Computed values

r2SCAN meta-GGA gives tetragonal CaPdPtIn2 (No. 129) a volume of the conventional unit cell (Z = 2) of 220.2 Å³ and a volume per atom of 22.02 Å³.

DFT (PBEsol) gives Ni (Fm-3m) a volume of the conventional unit cell of 41.48 Å³, a number of atoms in the cell of 4 and a volume per atom of 10.37 Å³.

rev-vdW-DF2 predicts that trigonal HfSnS4 (No. 164) has a volume of the conventional unit cell of 134.6 Å³ and a number of formula units Z of 1.

r2SCAN meta-GGA gives monoclinic CaLaN4 (No. 5) a volume of the conventional unit cell (12 atoms) of 167.3 Å³.

r2SCAN meta-GGA predicts that Ba2PtCuAl4 (Amm2) has a volume of the conventional unit cell (16 atoms) of 385.6 Å³.

r2SCAN meta-GGA gives orthorhombic Y4CuAu3 (No. 25) a volume of the conventional unit cell (Z = 1) of 186.4 Å³.

r2SCAN meta-GGA predicts that SrRhCoSnSi (Imm2) has a volume of the conventional unit cell of 195.3 Å³ and a number of formula units Z of 2.

r2SCAN meta-GGA predicts that tetragonal Nb2Co2GaSb (No. 122) has a volume of the conventional unit cell of 392.6 Å³ and a number of atoms in the cell of 24.

r2SCAN meta-GGA gives tetragonal LiAu7Al2 (No. 139) a volume of the conventional unit cell (20 atoms) of 352.8 Å³.

r2SCAN meta-GGA predicts that monoclinic Sn9Ge3Si8 (No. 5) has a volume of the conventional unit cell of 1072 Å³ and a number of atoms in the cell of 40.

MACE-MPA-0 (machine-learned potential) gives orthorhombic Ba4S3Te (No. 47) a volume of the conventional unit cell (8 atoms) of 291.1 Å³.

HSE06 hybrid DFT gives rhombohedral Mg3CdSTe3 (No. 160) a volume of the conventional unit cell (hexagonal axes) of 746.2 Å³ and a number of atoms in the cell of 24.

PET-OMat-S (machine-learned potential) gives tetragonal CeAu2P2 (No. 139) a volume of the conventional unit cell (10 atoms) of 192.2 Å³ and a volume per atom of 19.22 Å³.

HISS gives Ti2GaO (R3m) a volume of the conventional unit cell (hexagonal axes, 12 atoms) of 149.6 Å³.

r2SCAN+rVV10 predicts that anticotunnite Na2S has a volume of the conventional unit cell (12 atoms) of 249.8 Å³.

PET-OMat-S (machine-learned potential) gives AgAlS2 (P-4m2) a volume of the conventional unit cell of 86.26 Å³ and a number of formula units Z of 1.

DFT (PBEsol) predicts that Ru2Pt (Immm) has a volume of the conventional unit cell of 83.20 Å³, a number of formula units Z of 2 and a volume per atom of 13.87 Å³.

PBE+D3(BJ) predicts that monoclinic SbGaSe2Te (No. 8) has a volume of the conventional unit cell (20 atoms) of 506.5 Å³.

MACE-MPA-0 (machine-learned potential) predicts that trigonal Tl2BiAsSnS6 (No. 143) has a volume of the conventional unit cell (Z = 1) of 307.2 Å³.

r2SCAN+rVV10 gives monoclinic FeCuAsI (No. 12) a volume of the conventional unit cell (16 atoms) of 351.2 Å³.

rev-vdW-DF2 gives Sn2SeTe3 (P3m1) a volume of the conventional unit cell of 183.7 Å³ and a number of formula units Z of 1.

DFT (PBE) gives monoclinic KAg3Se2 (No. 12) a volume of the conventional unit cell (24 atoms) of 597.5 Å³.

rev-vdW-DF2 gives MgPbO2 (P4mm) a volume of the conventional unit cell of 196.9 Å³ and a number of formula units Z of 3.

MACE-MPA-0 (machine-learned potential) predicts that TaNbSe5 (Cm) has a volume of the conventional unit cell (Z = 2) of 476.6 Å³.